Crystal	Functional	Remark	Index of refraction (n)	Birefringence δ	measured
chalcopyrite CuGaS2	revPBE	of the electrons alone, at long wavelengths	2.98	0.00871	refractive index = 2.67 (chalcopyrite), size of the birefringence = 0.0057 (ne < no)